We ran GGA-PBEsol on HfSi$_3$ (#63) and found that its total magnetic moment per formula unit is 0.00 μB.
We ran r²SCAN on K$_2$MgSnS$_4$ (#82) and found that its net moment is 0.00 μB/formula unit.
When CrIr$_5$ (#65) is calculated with GGA-PBEsol, the M$_{tot}$ is 0.76 μB per formula unit.
We ran r²SCAN on Ti$_3$Mn$_4$Ge$_4$ (#71) and found that its magnetic moment is 9.32 μB per formula unit.
When SrMg$_5$Pd (#63) is calculated with r²SCAN, the total magnetic moment is 0.00 μB per formula unit.
We ran OFR2 on WHfTiS6 (P312) (remark: another spin order may be lower) and found that its total magnetic moment per formula unit is 1.83 μB.
When Cs$_4$MnCo$_3$F$_{12}$ (#12) is calculated with PBE+U (remark: another spin order may be lower), the total magnetic moment per formula unit is 4.0 μB.
When Cr6AlSi (P4/mmm) is calculated with LAK (remark: doubtful; another spin order may be lower), the M$_{tot}$ is 4.99 μB per formula unit.
We ran r²SCAN on Ti$_4$MnSe$_8$ (#12) and found that its net moment per formula unit is 3.4 μB.
We ran B3LYP on cubic perovskite KNbO$_3$ and found that its total spin moment is 0.00 μB per formula unit.
When MnSiO$_3$ clinopyroxene is calculated with vdW-DF2 (remark: in its own antiferromagnetic order), the total magnetic moment is 0.00 μB per formula unit.
When Cu$_2$GaAlSe$_4$ (#112) is calculated with r²SCAN, the net moment per formula unit is 0.00 μB.
We ran HSE on L12 Pu$_3$Ga (remark: not the ground state) and found that its magnetic moment is 17.45 μB/formula unit.
We ran r²SCAN on Cu$_{20}$Be$_6$Si (#225) and found that its net moment per formula unit is 0.00 μB.
We ran r²SCAN on ThCo$_3$ (#166) and found that its total magnetic moment per formula unit is 0.00 μB.
We ran r²SCAN on SrMn$_2$Sb$_2$ (#164) (remark: not the ground state; doubtful: it relaxed to a cell whose proportions differ from the given one's by over 8%) and found that its total spin moment is 9.89 μB per formula unit.